Formula; Symmetry; System; Functional; Energy of substitution [eV]
Zn2HfO4; I41/amd; N(O), 1 out of 16; SevenNet-0+D3(BJ) (machine-learned potential); 4.45
layered Li2MnO3; C2/m; P substituting for O (site 2 of 2), 1 in 18; r2SCAN; 6.93